{"compound": "K2MnOF4", "space_group": "P4/mmm, #123", "method": "r2SCAN+U", "net moment per formula unit [μB]": 0.00}
{"compound": "TiGaCl6", "space_group": "R3, #146", "method": "DFT-r2SCAN", "remark": "another spin order may be lower", "net moment per formula unit [μB]": 1.00}
{"compound": "Ti2NH", "space_group": "P3m1, #156", "method": "DFT-r2SCAN", "net moment per formula unit [μB]": 0.00}
{"compound": "Li4GaF7", "space_group": "F-43m, #216", "method": "r2SCAN+rVV10", "net moment per formula unit [μB]": 0.00}
{"compound": "Sr2IrZn", "space_group": "R3m, #160", "method": "r2SCAN+rVV10", "net moment per formula unit [μB]": 0.00}
{"compound": "Sc2Ir3AuZn2", "space_group": "P4/mmm", "method": "DFT-PBEsol", "net moment per formula unit [μB]": 0.00}
{"compound": "orthorhombic perovskite SmRhO3", "method": "PBEsol+U+SOC", "remark": "other calculations of this phase find no net moment", "net moment per formula unit [μB]": 4.95}
{"compound": "Ti4Os5Si", "space_group": "P4/mmm, #123", "method": "DFT-PBEsol", "net moment per formula unit [μB]": 0.00}
{"compound": "Fr2RbNiF6", "space_group": "I4/mmm, #139", "method": "r2SCAN+U", "net moment per formula unit [μB]": 1.0}
{"compound": "K2Te3", "space_group": "Pnma, #62", "method": "r2SCAN+rVV10", "net moment per formula unit [μB]": 0.00}
{"compound": "Ca3VRuO7", "space_group": "I4mm, #107", "method": "DFT-r2SCAN", "net moment per formula unit [μB]": 0.00}
{"compound": "NbCo5", "space_group": "Cmmm, #65", "method": "r2SCAN+rVV10", "net moment per formula unit [μB]": 6.46}
{"compound": "La3YTe6", "space_group": "R3, #146", "method": "r2SCAN+rVV10", "net moment per formula unit [μB]": 0.00}
{"compound": "LiTlHgO3", "space_group": "C2/m, #12", "method": "DFT-r2SCAN", "net moment per formula unit [μB]": 0.00}
{"compound": "NbS2", "space_group": "P-6m2, #187", "method": "optB86b-vdW", "net moment per formula unit [μB]": 0.00}
{"compound": "Ta3N", "space_group": "R-3c, #167", "method": "DFT-r2SCAN", "net moment per formula unit [μB]": 0.00}
{"compound": "Y3Mg2Cu3Tl", "space_group": "Amm2, #38", "method": "DFT-r2SCAN", "net moment per formula unit [μB]": 0.00}
{"compound": "melilite-type Be2Nd2SiO7", "method": "DFT-PBEsol", "remark": "other calculations of this phase find no net moment", "net moment per formula unit [μB]": 6.0}
{"compound": "PtMn", "space_group": "P4/mmm", "method": "DFT-r2SCAN", "net moment per formula unit [μB]": 0.00}
{"compound": "MnPbF6", "space_group": "P4/mmm", "method": "DFT-PBE", "remark": "another spin order may be lower", "net moment per formula unit [μB]": 3.88}
{"compound": "In3AlAs4", "space_group": "P-43m", "method": "DFT-HSE06", "net moment per formula unit [μB]": 0.00}
{"compound": "MnCo2Ni", "space_group": "P4mm, #99", "method": "WC", "remark": "another spin order may be lower", "net moment per formula unit [μB]": 4.40}
{"compound": "LiFeF4", "space_group": "P2/c", "method": "r2SCAN+U", "net moment per formula unit [μB]": 0.00}
{"compound": "Sr2ZnIrO6", "space_group": "I4/m, #87", "method": "DFT-r2SCAN", "net moment per formula unit [μB]": 0.00}